SrRh2Ga2B (P4/mmm) | r2SCAN | magnetic moment: 0.33 μB/formula unit
MgMn3Ni3Ir (R-3m) | r2SCAN | magnetic moment: 13.99 μB/formula unit
Cs4Si5P4S6 (I-4) | r²SCAN+rVV10 | magnetic moment: 0.00 μB/formula unit
BaTi2Rh4Ge2 (P4/mmm) | r2SCAN | magnetic moment: 0.00 μB/formula unit
BaCd11 (I4_1/amd) | r2SCAN | magnetic moment: 0.00 μB/formula unit
MnCo3Al4 (P4/mmm) | r2SCAN (remark: doubtful) | magnetic moment: 1.78 μB/formula unit
MoMnZnAl9 (P-6m2) | PBEsol (remark: another spin order may be lower) | magnetic moment: 1.29 μB/formula unit
SrCaLaNbO6 (Pc) | r2SCAN | magnetic moment: 0.00 μB/formula unit
MnCoSi (Pnma) | LDA | magnetic moment: 2.49 μB/formula unit
ScTh2N3Se (R3m) | r2SCAN | magnetic moment: 0.00 μB/formula unit
Zr3MoN6 (P2_1/m) | r2SCAN | magnetic moment: 0.00 μB/formula unit
LiHgPb2 (P4mm) | r2SCAN | magnetic moment: 0.00 μB/formula unit
Rb2Ni3ZrF12 (R-3m) | PBE+U (remark: another spin order may be lower) | magnetic moment: 2.00 μB/formula unit
C24H34CoN2O10 (P-1) | r²SCAN+rVV10 | magnetic moment: 3.00 μB/formula unit
LiAlTe2 (Pna2_1) | r2SCAN | magnetic moment: 0.00 μB/formula unit
Zn3TeS2 (Cc) | r2SCAN | magnetic moment: 0.00 μB/formula unit
Li2ZnI4 (Pnma) | r²SCAN+rVV10 | magnetic moment: 0.00 μB/formula unit
Mn3O5(OH) (Cm) | r²SCAN+U | magnetic moment: 4.0 μB/formula unit
PtCoPb2O6 (R-3) | r2SCAN (remark: another spin order may be lower) | magnetic moment: 3.28 μB/formula unit
FeCoPt2Ni4 (P-4m2) | r2SCAN (remark: another spin order may be lower) | magnetic moment: 8.83 μB/formula unit
AlP3O9 (R32) | r2SCAN | magnetic moment: 0.00 μB/formula unit
MgZnO2 (Fd-3m) | HSE06 | magnetic moment: 0.00 μB/formula unit
Ca4NdO5 (I4/m) | r2SCAN (remark: 4f moments left out) | magnetic moment: 0.00 μB/formula unit
InSCl (Pbca) | HSE06 | magnetic moment: 0.00 μB/formula unit